{"formula": "Tl2TiF6", "sg": "P-3m1", "case": "(10-10) surface, ending in Tl over F, from the bulk band edges", "xc": "DFT (r2SCAN)", "valence band maximum below the vacuum level [eV]": 7.2}
{"formula": "CuGd2CsS4 (130)", "sg": "Cmcm", "xc": "r2SCAN+rVV10", "valence band maximum below the vacuum level [eV]": 4.2}
{"formula": "ScAuO2 (11-20)", "sg": "R-3m", "case": "ScAuO2 termination above ScAuO2, from the bulk band edges", "xc": "hybrid DFT (HSE06)", "valence band maximum below the vacuum level [eV]": 4.8}
{"formula": "V2CrRbO7 (11-2)", "sg": "P2/c", "case": "a half layer of O termination above a half layer of O and O, from the bulk band edges", "xc": "r2SCAN+U", "valence band maximum below the vacuum level [eV]": 6.6}